Simulation summary

Crystal, Symmetry, Functional, Remark, Result
MgO, F-43m, optB88-vdW+U, -, cell volume V 96.26 Å³; number of atoms in the cell 8; volume per atom 12.03 Å³
ScCo, Pm-3m, r2SCAN-L, -, unit cell volume 30.56 Å³; number of atoms in the cell 2
In2CoSn, P63/mmc, r2SCAN, doubtful, unit-cell volume (Z = 2) 165.3 Å³
Mg2In2I3BrCl2, Fmmm, HSE06, -, volume of the conventional unit cell 1282 Å³; number of atoms in the cell 40; volume per atom 32.05 Å³
double perovskite Ba₂MnMoO₆, -, r2SCAN+U, -, conventional cell volume 551.6 Å³; number of atoms in the cell 40; volume per atom 13.79 Å³
Ag₂SnSSe₂, Cmc2₁, optPBE-vdW, -, volume of the unit cell 666.2 Å³; number of formula units Z 4
B1 TiC, -, GFN1-xTB (tight binding), -, unit cell volume (Z = 4) 78.38 Å³; volume per atom 9.797 Å³
PClF₄, Cmcm, r2SCAN+rVV10, -, cell volume 380.6 Å³; number of atoms in the cell 24